crystal	space group	method	result
CsKUCl6	P-31c	r2SCAN+U	V_zz(Cs) 0.45 ×10²¹ V/m²; η_Q(Cs) 0.00; absolute value of the nuclear quadrupole coupling constant of cesium 0.037 MHz; maximum cesium nuclear quadrupole resonance (NQR) frequency 0.008 MHz; V_zz(K) 0.81 ×10²¹ V/m²; η_Q(K) 0.00
ammonium hexachloropalladate(IV) ((NH4)2PdCl6)	P21/c, No. 14	r2SCAN+rVV10	V_zz(N) 0.144 ×10²¹ V/m²; η_Q(N) 0.90; absolute value of the nuclear quadrupole coupling constant of nitrogen 0.071 MHz; maximum nitrogen nuclear quadrupole resonance (NQR) frequency 0.069 MHz